Computed values

compound, space group, functional, result
BiNiTe, Pmn21, r2SCAN meta-GGA, elastic stiffness C44 46.7 GPa; elastic stiffness C55 33.1 GPa; elastic stiffness C66 33.8 GPa
CuMnPd2, Fm-3m, r2SCAN meta-GGA, elastic stiffness C11 182 GPa; elastic stiffness C12 142 GPa; elastic stiffness C44 97.0 GPa